First-principles data

As2Ni3Sb2 (#14) by TM → electronic DOS in a window of about ±0.4 eV centered on the Fermi energy 0.507 states/eV per atom
AgHfZr2 (#65) by hybrid DFT (HSE06) → electronic DOS in a window of about ±0.4 eV centered on the Fermi energy 0.690 states/eV per atom
α-B2Mo, Nb_Mo, 25% Nb by DFT (r2SCAN) → electronic DOS in a window of about ±0.4 eV centered on the Fermi energy 0.426 states/eV per atom
Au3Ge4La2Pd (#99) by r2SCAN+SOC → electronic DOS in a window of about ±0.4 eV centered on the Fermi energy 0.366 states/eV per atom
NTi2Zn MAX phase, Au_Ti, 6.25% Au by DFT (LDA) → electronic DOS in a window of about ±0.4 eV centered on the Fermi energy 0.554 states/eV per atom
Te4W3 (#176) by DFT (r2SCAN) → electronic DOS in a window of about ±0.4 eV centered on the Fermi energy 0.558 states/eV per atom
Ag3Al4Ir6Rh3 (#8), at 6 GPa by r2SCAN+SOC → electronic DOS in a window of about ±0.4 eV centered on the Fermi energy 0.767 states/eV per atom
Ag3BiTe4 (#12), neutral V_Te (next to 4 Ag and 2 Bi), 24-atom cell by DFT (r2SCAN) → electronic DOS in a window of about ±0.4 eV centered on the Fermi energy 0.353 states/eV per atom
Cr4IrMo (#216), neutral Mo_Ir, 24-atom cell by vdW-DF-C09 → electronic DOS in a window of about ±0.4 eV centered on the Fermi energy 1.081 states/eV per atom
Al5As4Bi2In (#156) by DFT-PBEsol → electronic DOS in a window of about ±0.4 eV centered on the Fermi energy 0.178 states/eV per atom, polycrystalline shear modulus in the Voigt-Reuss-Hill approximation 19.42 GPa, Hill Young's modulus EH 52.23 GPa, elastic constant C11 84.82 GPa, elastic constant C12 41.14 GPa, elastic constant C13 37.67 GPa
FeTi3 (#63), neutral V_Ti (15-fold site), 24-atom cell by hybrid DFT (HSE06) → electronic DOS in a window of about ±0.4 eV centered on the Fermi energy 0.746 states/eV per atom
Zr2VW (R-3m) by LDA (VWN) → electronic DOS in a window of about ±0.4 eV centered on the Fermi energy 1.521 states/eV per atom, largest local magnetic moment (spin contribution) 1.587 μ_B